Task: estimate the r2SCAN + spin-orbit coupling result for holes in TiRuRhAl (#216) (remark: The undoped crystal's own electrons and holes change the coefficient by 10 μV/K or more up to 10¹⁹ per cm³ at 300 K, up to 10²⁰ at 600 K and up to 10²⁰ at 900 K, and the second set's often at heavier doping and lower temperature too. Those values, of which some even have their sign reversed, hang on the gap, and on giving electrons and holes the same relaxation time. HSE06 gives these bands a gap of 0.45 eV).
Answer: thermopower S with 1e+18 carriers/cm³ at 600 K -19 uV/K, thermopower S with 1e+19 carriers/cm³ at 600 K 0 uV/K, thermopower S with 1e+20 carriers/cm³ at 600 K 104 uV/K and thermopower S with 1e+21 carriers/cm³ at 600 K 52 uV/K

Q: What does r²SCAN give for La2Rh2AsPO2 (#99)?
A: The N(E_F) is 0.36 per eV per atom.